DFT results

When InLiGe2O6 (space group No. 15) is calculated with DFT-r2SCAN, the ⟨V_Bader⟩(Li) is 3.5 Å3, the ⟨V_Bader⟩(In) is 11.6 Å3, the ⟨V_Bader⟩(Ge) is 7.7 Å3 and the ⟨V_Bader⟩(O) is 15.1 Å3.